First-principles data

Within PBEsol, L10 CoPt [P4/mmm] is found to have a unit cell volume of 25.83 Å³ and a number of formula units Z of 1.

Sr2Cu2ZnO2Se2 [No. 139] was studied in MACE-MPA-0 (machine-learned potential), where its unit cell volume equals 311.7 Å³ and its number of atoms in the cell equals 18.

CaPd2Sn2 [P-4m2] was studied in PBEsol, where its unit cell volume equals 127.1 Å³ and its number of atoms in the cell equals 5.

Within r2SCAN, BaRh2GeSb [No. 107] is found to have a cell volume (10 atoms) of 233.6 Å³ and a volume per atom of 23.36 Å³.

Within r2SCAN, LaCoN3 [No. 12] is found to have a unit cell volume of 314.2 Å³ and a number of atoms in the cell of 20.

Within MACE-MPA-0 (machine-learned potential), Sr3NiAs2O9 [No. 164] is found to have a unit cell volume of 178.1 Å³ and a number of atoms in the cell of 15.

Rh3Ga [No. 221] was studied in r2SCAN, where its unit cell volume equals 55.14 Å³ and its number of atoms in the cell equals 4.

Within PET-OMat-S (machine-learned potential), MgY4Zn2Al [No. 166] is found to have a cell volume (hexagonal axes) of 581.0 Å³ and a number of atoms in the cell of 24.